Calculated properties

compound, space group, theory, remark, result, experiment
ordered Na0.8Li0.2I, "Immm, No. 71", r²SCAN, -, formation energy from the elements -1.57 eV per atom, -
Sc3YSe3S3, R3, MACE-MPA-0 (machine-learned potential), -, Voigt–Reuss–Hill shear modulus 28.81 GPa; VRH Young's modulus 75.43 GPa; elastic constant C11 100.8 GPa; elastic constant C12 50.64 GPa; elastic constant C13 46.72 GPa; elastic constant C33 102.7 GPa, -
Mn7In2O6, "C2/m, No. 12", PET-OMat-S (machine-learned potential), -, Voigt–Reuss–Hill shear modulus 19.01 GPa; VRH Young's modulus 51.65 GPa; Hill-averaged Poisson ratio 0.359; polycrystalline longitudinal sound velocity 4.122 km s⁻¹; transverse wave speed cT in a polycrystalline solid 1.934 km s⁻¹; Debye temperature from elastic constants 260.1 K, -
Fm-3m Pd(100) on P4/nmm SrTiN2(001), -, r²SCAN+rVV10, this method failed a lab check: work of separation, W_sep 1.79 J m⁻², -
CuAu-type CuInS2, -, rMS-RPBEl, -, strong-absorption onset (α = 10 μm⁻¹) 1.700 eV; optical reflectance for 589 nm light 24.93 %; n(589 nm) 2.750; extinction coefficient at 589 nm 0.768; n(193 nm) 1.891; extinction coefficient at 193 nm 1.674, "CuInS2 (chalcopyrite, I-42d): refractive index 2.6"
GeNTe, "C2/m, No. 12", r²SCAN+rVV10, -, energy above hull (E_hull) 170 meV/atom; E_coh 3.76 eV per atom; mass per unit volume 4.38 g cm⁻³; ΔHf (incl. SOC) 0.032 eV per atom, -
narsarsukite (Na2TiSi4O11), -, r²SCAN, -, electron mass parallel to the c-axis 0.88 m_0, -
ZrTe3, "P21/m, No. 11", rVV10, -, computed energy gap 0.00 eV, "band gap 0 eV (monoclinic, a metal, no gap)"